Simulation summary

Within DFT (r2SCAN), the (010) surface of InGa3N4 in Cm (ending in InGa3N4 over InGa3N4) is found to have an outer atoms move out from slab middle (In) of 0.06 Å.

Within DFT (r2SCAN), B20 CoSi(100) (terminated by CoSi over CoSi) is found to have an outer atoms move out from slab middle (Si) of -0.06 Å and an outer atoms move out from slab middle (Co) of -0.14 Å.

orthorhombic Y3Zn9Al2(011) in Immm (terminated by half a plane of Zn over Zn and YZnAl) was studied in DFT (r2SCAN), where its outer atoms move out from slab middle (Zn) equals -0.49 Å.

orthorhombic ZnTiN2(010) in Pna21 (terminated by ZnTiN2 over ZnTiN2, pattern: 1 of 2 that end so) was studied in DFT (r2SCAN), where its outer atoms move out from slab middle (N) equals -0.03 Å, its outer atoms move out from slab middle (Ti) equals 0.01 Å and its outer atoms move out from slab middle (Zn) equals -0.31 Å.

orthorhombic ZnAlON(120) in Pca21 (terminated by ZnAlON over ZnAlON) was studied in DFT (r2SCAN), where its outer atoms move out from slab middle (N) equals -0.04 Å, its outer atoms move out from slab middle (Al) equals -0.29 Å and its outer atoms move out from slab middle (O) equals -0.03 Å.

Within DFT (r2SCAN), hexagonal Zr5Pb3Se(0001) in P63/mcm (terminated by half a plane of Zr2Se over Zr3Pb3) is found to have an outer atoms move out from slab middle (Zr) of -0.34 Å and an outer atoms move out from slab middle (Se) of 0.12 Å.

rhombohedral NaLa6OsI12(10-10) in R-3 (terminated by I over I, I, La, I, La, I, I, La and NaOs) was studied in r²SCAN+rVV10, where its outer atoms move out from slab middle (I) equals -0.01 Å.

The (-111) surface of CuP15 in P-1 (ending in P over P, CuP, P, P and 6 P) was studied in r²SCAN+rVV10, where its outer atoms move out from slab middle (P) equals 0.04 Å.

Within DFT (r2SCAN), rocksalt VN(111) in Fm-3m (terminated by half a plane of V over N) is found to have an outer atoms move out from slab middle (V) of -0.40 Å.

orthorhombic Sr2Bi3(110) in Pnna (terminated by Bi over Bi and Bi) was studied in r²SCAN+rVV10, where its outer atoms move out from slab middle (Bi) equals 0.07 Å.

Within r²SCAN+U, triclinic Hf2MoO6(012) in P-1 (terminated by O over O and Hf2MoO2) is found to have an outer atoms move out from slab middle (O) of -0.10 Å.

monoclinic LuNbO4(010) in P2/c (terminated by 2 O over Lu) was studied in DFT (r2SCAN), where its outer atoms move out from slab middle (O) equals -0.01 Å.